Ca2Pd6As2P3 (space group I4/mmm) by r²SCAN → color coordinate L* 72, CIELAB a* -3, CIELAB b* 5, colour coordinate C* (CIELAB) 5